{"formula": "hexagonal NaNbO2", "sg": "P63/mmc, #194", "xc": "r²SCAN", "effective mass of electrons [m_0]": 1.60}
{"formula": "triclinic TlSbH2Cl8", "sg": "P-1, #2", "xc": "r²SCAN+rVV10", "effective mass of electrons [m_0]": 5.30}
{"formula": "orthorhombic Li3MoO4", "sg": "Pmmn, #59", "xc": "r²SCAN+U", "effective mass of electrons [m_0]": 1.70}
{"formula": "In4PAs3", "sg": "Amm2", "xc": "r²SCAN", "remark": "doubtful: the gap is so narrow that the bands may be inverted", "effective mass of electrons [m_0]": 0.02}